Computed values

Compound & Space group & Method & Convex hull distance ΔE$_{hull}$ [meV atom⁻¹] & Cohesive energy [eV atom⁻¹] & DOS at the Fermi level [per eV per atom] & Unenhanced Sommerfeld coefficient γ [mJ/(mol K²)] & ρ$_{calc}$ [g/cm^3] & SOC-corrected formation energy [eV atom⁻¹] \\
\hline
Y$_{6}$PtSe$_{4}$ & #63 & r²SCAN & 18 & 5.42 & 0.41 & 10.6 & 6.33 & -1.738 \\